Computed values

When the (010) surface of Hf2TiCN2 [Imm2] (9.0 Å film) is calculated with WC (remark: doubtful: it includes the strain energy of another functional's geometry), the surface energy per unit area is 1.76 J/m2.

When the ZrP₂ (210) surface [Pnma, orthorhombic] is calculated with r²SCAN, the surface energy per unit area is 1.14 J/m2.

We ran GGA-PBE on the (11-20) surface of Mg2CdZnS4 [P3m1] (6.0 Å film) and found that its surface energy per unit area is 0.46 J/m2.

We ran r²SCAN on the LaIr₂B₂C (110) surface [I4/mmm, tetragonal] and found that its surface energy per unit area is 1.72 J/m2.